Simulation summary

| compound | space group | method | result |
|---|---|---|---|
| C40 vanadium disilicide | - | PBEsol | conventional cell volume 112.0 Å³; number of formula units Z 3 |
| YRh<sub>2</sub>As<sub>2</sub> | P4/nmm | PBEsol | conventional cell volume (Z = 2) 172.6 Å³; volume per atom 17.26 Å³ |
| zinc diphosphide | I4<sub>1</sub>22 | PBEsol | conventional cell volume 215.3 Å³; number of atoms in the cell 12 |
| FePtGa<sub>2</sub> | P4/mmm | PBEsol | conventional cell volume (Z = 1) 52.01 Å³ |
| EuOF | R-3m | r2SCAN | conventional cell volume (hexagonal axes, 18 atoms) 252.5 Å³ |
| Lu<sub>12</sub>AsPS<sub>8</sub> | Amm2 | HISS | conventional cell volume 903.7 Å³; number of formula units Z 2 |
| Ag2Sc2US6 | C2/m, #12 | r2SCAN | conventional cell volume 505.6 Å³; number of atoms in the cell 22 |
| Al<sub>2</sub>MoW<sub>4</sub> | R-3m | r2SCAN | conventional cell volume (hexagonal axes, Z = 3) 327.7 Å³ |